DFT results

rhombohedral CeZrV2O6 (space group R3); r2SCAN+U; electrons per atom (filled shells, Ce 5d) 1.2; band centre from the valence band top (filled shells, Ce 5d) -5.45 eV; electrons per atom (filled shells, Ce 4f) 1.2; band centre from the valence band top (filled shells, Ce 4f) -0.40 eV; electrons per atom (filled shells, Zr 4d) 1.8; band centre from the valence band top (filled shells, Zr 4d) -5.83 eV
monoclinic Cu2In2SiS6 (space group Cc), neutral point defect V_In (site 1 of 2), supercell size: 44 atoms; DFT-r2SCAN (remark: doubtful: the moment doesn't fit the electron count, so bands are partly filled on this k-mesh); net spin moment of the cell 0.880 μB; largest spin moment on one atom 0.218 μB
orthorhombic Sr3RhZn (space group Pmmn); DFT-r2SCAN; states at the Fermi level per eV per atom of its element (Sr 4d) 0.58; states at the Fermi level per eV per atom of its element (Rh 4d) 0.26; states at the Fermi level per eV per atom of its element (Zn 3d) 0.006
CH6BF4N3 (space group R3m); mTASK (remark: doubtful); hole mass (harmonic mean over directions) 5.628 m_e